{"compound": "Li5VSi2O8", "space_group": "P2_1", "system": "temperature: 300", "method": "Boltzmann equation in r2SCAN+U", "remark": "without scattering by spins", "average lattice thermal conductivity at 300 K (r2SCAN+U) [W m-1 K-1]": 5.26, "lattice thermal conductivity along the least conductive direction at 300 K (BTE, r2SCAN+U) [W m-1 K-1]": 4.27, "κ_lat anisotropy ratio (max/min) at 300 K from BTE calculations using r2SCAN with a Hubbard U correction": 1.35}
{"compound": "PrCuIn", "space_group": "P-62m", "method": "r2SCAN", "average QTAIM charge of Pr [e]": 1.35, "average QTAIM charge of Cu [e]": -0.88, "average QTAIM charge of In [e]": -0.47}
{"compound": "Y2Se2S", "space_group": "Immm", "system": "(101) surface, ending in YSe over S", "method": "r2SCAN+rVV10", "calculated surface bandgap E_g [eV]": 1.40}
{"compound": "TiRh3Zn2", "space_group": "Cmmm", "method": "r2SCAN", "stiffness coefficient c11 [GPa]": 336, "stiffness coefficient c12 [GPa]": 121, "stiffness coefficient c13 [GPa]": 159, "stiffness coefficient c22 [GPa]": 337, "stiffness coefficient c23 [GPa]": 156, "stiffness coefficient c33 [GPa]": 292}
{"compound": "(0 1 0)-oriented Cu2GeS2Se surface", "space_group": "Imm2", "system": "5.6-Å-thick slab", "method": "LDA", "E_vac − E_CBM [eV]": 4.70}
{"compound": "Y6NbO12", "space_group": "R-3", "method": "r2SCAN", "atomic volume [Å^3/atom]": 13.5}
{"compound": "SnGe2C4Si", "space_group": "Ama2", "method": "HSE06", "energy difference ΔE with respect to the I-4 ordered configuration [meV per atom]": 27.26}
{"compound": "film of Pt(111) (Fm-3m) on BaNbO3(111) (Pm-3m)", "method": "r2SCAN+rVV10", "work of interfacial separation [J/m^2]": 4.37, "shortest nearest-neighbor distance across the interface [Å]": 2.50, "contact potential across the interface [eV]": 1.75}
{"compound": "Co7Zn", "space_group": "P-6m2", "method": "r2SCAN", "net magnetization [μB/atom]": 1.53}
{"compound": "CuSe", "space_group": "Cmcm", "method": "r2SCAN", "average Bader volume of Cu [Å3]": 14.6, "average Bader volume of Se [Å3]": 24.7}
{"compound": "Hf4CoPt", "space_group": "I422", "method": "r2SCAN", "calculated density [g/cm3]": 14.1}
{"compound": "CsLiCrO4", "space_group": "P2_1/c", "method": "r2SCAN", "electron effective mass along an axis tilted 16 degrees from [10−1] [m_0]": 10, "electron effective mass along the b axis [m_0]": 16, "electron effective mass at 25° from the normal to the ab plane [m_0]": 30}
{"compound": "La2Ti3O9", "space_group": "P-1", "method": "r2SCAN", "stiffness coefficient c44 [GPa]": 47.4, "stiffness coefficient c55 [GPa]": 21.8, "stiffness coefficient c66 [GPa]": 50.7, "stiffness coefficient c14 [GPa]": 9.3, "stiffness coefficient c15 [GPa]": 9.5, "stiffness coefficient c16 [GPa]": -1.3}
{"compound": "Ca2SF2", "space_group": "P-3m1", "system": "absolute temperature 600 K", "method": "r2SCAN", "wavenumber below which vibrational modes carry 50% of the heat current [cm^-1]": 103, "wavenumber below which vibrational modes carry 90% of the heat current [cm^-1]": 226}
{"compound": "Ti2ON", "space_group": "P4/mmm", "method": "r2SCAN", "calculated density [g/cm3]": 5.46, "energy above the lowest-energy combination of other phases [meV per atom]": 129, "cohesion energy [eV/atom]": 6.48, "DOS at E_F [per eV per atom]": 0.52}
{"compound": "TlRhUS3", "space_group": "Cmcm", "method": "r2SCAN", "average Bader volume of Tl [Å3]": 29.2, "average Bader volume of Rh [Å3]": 17.7, "average Bader volume of U [Å3]": 18.4, "average Bader volume of S [Å3]": 24.6}
{"compound": "Sc2ZrPd3", "space_group": "Cmmm", "method": "r2SCAN", "average Bader volume of Sc [Å3]": 11.0, "average Bader volume of Zr [Å3]": 14.4, "average Bader volume of Pd [Å3]": 24.2}
{"compound": "Y6In5Ga", "space_group": "Cmmm", "method": "r2SCAN", "real part of the dielectric function at 633 nm": -3.6, "imaginary part of the dielectric function at 633 nm": 27}
{"compound": "Sc6PdAs2Se3", "space_group": "C2/m", "method": "r2SCAN", "E_f [eV/atom]": -1.57}
{"compound": "VMn2Ga5", "space_group": "I4/mmm", "method": "r2SCAN", "vanadium electric field gradient (V_zz) [×10²¹ V/m²]": 1.76, "electric field gradient asymmetry η at the vanadium nucleus": 0.00, "magnitude of C_Q(V) [MHz]": 2.22, "highest NQR transition frequency for V [MHz]": 0.475, "manganese electric field gradient (V_zz) [×10²¹ V/m²]": 4.49, "electric field gradient asymmetry η at the manganese nucleus": 0.00}
{"compound": "P3121 BaZnO2(0001) on R-3m Ba3Nb2O8(0001)", "method": "r2SCAN+rVV10", "work of interfacial separation [J/m^2]": 1.52, "shortest nearest-neighbor distance across the interface [Å]": 2.07, "interfacial dipole energy [eV]": 2.28}
{"compound": "tetragonal SrTiO3", "space_group": "I4/mcm", "system": "point defect Ni_Ti", "method": "r2SCAN with HSE06 band edges", "remark": "further charges may be stable; By its imaginary polar vibration the perfect crystal would distort at 0 K, and these numbers are for the undistorted form", "FWHM at 300 K of the luminescence from electron capture by a centre of charge 0 [eV]": 0.67}
{"compound": "CsKNa2Mg4Bi4", "space_group": "I4mm", "method": "PBEsol", "atomic volume [Å^3/atom]": 33.3}
{"compound": "film of C(0001) (P6_3/mmc) on HfO2(10-1) (P2_1/c)", "method": "r2SCAN+rVV10", "shortest nearest-neighbor distance across the interface [Å]": 2.72, "interfacial dipole energy [eV]": -0.54}